According to DFT-LDA, δ-TiN has a volume of the unit cell of 72.56 Å³ and a number of atoms in the cell of 8.

According to r²SCAN, Ga2ZnCo3 (P4/mmm, tetragonal) has a unit cell volume of 70.32 Å³, a number of formula units Z of 1 and a volume per atom of 11.72 Å³.

According to r²SCAN, Sc4IrCuAuIn (P2/m) has a cell volume (16 atoms) of 301.2 Å³.

At the MACE-MPA-0 (machine-learned potential) level, zincblende CdSe shows a cell volume V (8 atoms) of 242.4 Å³.

At the AM05 level, Zn2AuSrGe (I4mm, tetragonal) shows a volume of the conventional unit cell (Z = 2) of 200.8 Å³.

According to MACE-MPA-0 (machine-learned potential), CoAsS (P213, cubic) has a unit cell volume (Z = 4) of 176.3 Å³ and a volume per atom of 14.69 Å³.

At the CAM-B3LYP level, SrCaMgTe3 (C2/c) shows a unit cell volume of 780.1 Å³ and a number of formula units Z of 4.

At the r²SCAN level, Al6Au2Ba2Si3 (I4mm, tetragonal) shows a unit cell volume of 539.5 Å³ and a number of formula units Z of 2.

At the rev-vdW-DF2 level, GeSb2SeTe3 (R3m, rhombohedral) shows a cell volume V (hexagonal axes, 21 atoms) of 625.0 Å³.

According to r²SCAN, Sn4Ni (I4/mmm, tetragonal) has a unit cell volume (10 atoms) of 236.7 Å³.

According to r²SCAN, LiAsTeSe (Cm) has a unit cell volume (8 atoms) of 198.2 Å³.

According to r²SCAN, V3B8 (Fmmm, orthorhombic) has a unit cell volume (44 atoms) of 362.1 Å³.